Calculated properties

(10-10) wurtzite BP surface [P63mc], 8.3 Å thick film by LDA -> surface ionization energy 5.3 eV
(10-11) hexagonal CsNiI3 surface [P63/mmc], terminated by Cs (out of CsI), with 2 I, Ni, 2 I, CsI and Ni beneath, from the bulk band edges by r²SCAN+U+rVV10 -> surface ionization energy 4.8 eV
(100) orthorhombic KAl2(PO4)2(OH)·4H2O surface [Pba2], H-terminated, with O beneath, from the bulk band edges by HSE06 -> surface ionization energy 7.6 eV
orthorhombic NaTcO(AsO4) [Pnma], (011) surface plane by r2SCAN -> surface ionization energy 4.2 eV
(011) monoclinic LaY15O24 surface [C2], terminated by 3 O, with 6 O beneath, from the bulk band edges by HSE06 -> surface ionization energy 6.7 eV
(110) monoclinic Cu2ZnSiTeS3 surface [Cm], terminated by half a layer of Zn, with S beneath, from the bulk band edges by HSE06 -> surface ionization energy 6.0 eV
(221) monoclinic Sc2CrF8 surface [C2/m], terminated by F (out of ScF), with CrF (out of CrF2) and 2 F beneath, from the bulk band edges by r²SCAN+U -> surface ionization energy 4.8 eV
(11-20) rhombohedral ordered Sn0.125Ge0.875Te surface [R3m], terminated by half a layer of Ge4Te4, with SnGe3Te4 beneath, from the bulk band edges by HSE06 -> surface ionization energy 4.5 eV
(001) tetragonal Ag3Hg2In3Te8 surface [P-4], terminated by half a layer of Hg, with 2 Te beneath, from the bulk band edges by HSE06 -> surface ionization energy 5.1 eV
triclinic LaNiO2(O2) [P-1], (011) surface plane, terminated by half a layer of O, with O and LaNi beneath, from the bulk band edges by r²SCAN+U -> surface ionization energy 5.7 eV
(100) matlockite-type GdOCl surface, 5.8 Å thick film by HSE06 -> surface ionization energy 6.4 eV
(010) monoclinic SnGe2SeTe2 surface [Cm], 6.3 Å thick film by optB86b-vdW -> surface ionization energy 4.7 eV
(11-20) rhombohedral AuRuF6 surface [R-3], F-terminated, with F, F and AuRu beneath, from the bulk band edges by r2SCAN -> surface ionization energy 8.0 eV
Ba2SrTeO6 [C2/m], (001) surface, ending in half a plane of Sr over O, from the bulk band edges by r2SCAN -> surface ionization energy 3.2 eV
(010) triclinic Ca(H2SO4)2(HSO4)2 surface [P-1], terminated by 2 H (out of H2O2), with 2 O (out of H2O2) and O beneath, from the bulk band edges by r²SCAN+rVV10 -> surface ionization energy 8.8 eV